Computed values

## SrCu [P6$_{3}$/mmc, no. 194]
GGA-PBEsol results
magnetic moment per formula unit: 0.00 μB

## KTa$_{14}$Nb$_{4}$Se$_{4}$ [P4/mmm, no. 123]
r²SCAN results
magnetic moment: 0.00 μB/formula unit

## Th2S3-type Ti2O3 [Pnma]
r2SCAN+U results
magnetic moment per formula unit: 0.00 μB

## LaRhAl$_{4}$Si$_{2}$ [I4mm, no. 107]
r²SCAN results
total spin moment: 0.00 μB/formula unit

## Ba$_{2}$SrRuSe$_{6}$ [I4/m, no. 87]
HSE results
net magnetic moment: 0.01 μB/formula unit

## Na$_{4}$LiNp$_{3}$N$_{8}$ [R$\bar{3}$m, no. 166]
r²SCAN results
net magnetic moment: 0.00 μB/formula unit

## Sr$_{2}$TiRuO$_{6}$ [P4/mbm, no. 127]
GGA-PBEsol results
magnetic moment: 1.42 μB per formula unit

## GaI [Fm-3m]
r²SCAN results
net magnetic moment: 0.00 μB per formula unit

## BaMn$_{2}$P$_{2}$ [I4/mmm, no. 139]
GGA-PBEsol results
remark: not the ground state
total magnetic moment per formula unit: 0.00 μB

## Fe2Co [P-3m1]
PBEsol+SOC results
total magnetic moment: 6.88 μB/formula unit

## TaMnRu$_{2}$ [Fm$\bar{3}$m, no. 225]
r²SCAN results
net moment per formula unit: 0.00 μB

## La$_{3}$Ge$_{2}$Cl [Immm, no. 71]
r²SCAN results
magnetic moment: 0.00 μB/formula unit